Simulation summary

According to r2SCAN+rVV10, TiZrSe3Te (space group P3m1, trigonal) has a unit-cell edge length a of 3.729 angstrom, a cell parameter along the c axis of 12.60 angstrom, a volumetric mass density of 5.512 g/cc and an average distance from each atom to its closest neighbor of 2.655 angstrom.
According to HSE06 hybrid DFT, ZnHgCd2S4 (space group Cm, monoclinic) has a unit-cell edge length a of 13.57 angstrom, a cell length b of 4.076 angstrom, a cell parameter along the c axis of 7.092 angstrom, a volumetric mass density of 5.320 g/cc, an average distance from each atom to its closest neighbor of 2.450 angstrom and an angle β between the conventional lattice vectors a and c of 99.82 degrees.
According to HSE06 hybrid DFT, LiNbCoAl (space group F-43m) has a unit-cell edge length a of 5.886 angstrom, a volumetric mass density of 6.052 g/cc, an average distance from each atom to its closest neighbor of 2.548 angstrom and an average bond length from Nb to its 8 closest atoms of 2.548 angstrom.
According to r2SCAN meta-GGA, Hg3ZnS2Te2 (space group Pmm2) (-2.4% biaxial strain in the (001) plane) has a unit-cell edge length a of 4.204 angstrom, a cell length b of 4.264 angstrom, a cell parameter along the c axis of 12.63 angstrom, a volumetric mass density of 7.238 g/cc, an average distance from each atom to its closest neighbor of 2.596 angstrom and a shortest S–neighbor distance in the first coordination shell of 2.409 angstrom.
According to r2SCAN meta-GGA, GaCuSeTe (space group I212121, orthorhombic) (+1.6% biaxial strain in the (100) plane) has a unit-cell edge length a of 5.714 angstrom, a cell length b of 5.938 angstrom, a cell parameter along the c axis of 11.73 angstrom, a volumetric mass density of 5.673 g/cc, an average distance from each atom to its closest neighbor of 2.488 angstrom and a shortest Ga–neighbor distance in the first coordination shell of 2.481 angstrom.
According to DFT (PBEsol), the Sn_In defect in InMgSr3 (space group C2/c, monoclinic) (1 in 6) has a unit-cell edge length a of 5.759 angstrom, a cell length b of 22.13 angstrom, a cell parameter along the c axis of 5.756 angstrom, a mean dopant–neighbour distance over the 8 closest atoms of 3.479 angstrom and a volume change per atom of -0.275 %.
According to PBE+D3, ZrO2 (space group P42/nmc, tetragonal) has a unit-cell edge length a of 3.601 angstrom and a cell parameter along the c axis of 5.223 angstrom. In experiments on it, a = 5.11 Å (tetragonal, face-centred fluorite-type cell).
According to r2SCAN meta-GGA, K2RbCsCl4 (space group P2/m, monoclinic) has a unit-cell edge length a of 8.008 angstrom, a cell length b of 4.613 angstrom, a cell parameter along the c axis of 8.076 angstrom, a volumetric mass density of 2.584 g/cc, an average distance from each atom to its closest neighbor of 3.215 angstrom and an angle β between the conventional lattice vectors a and c of 109.2 degrees.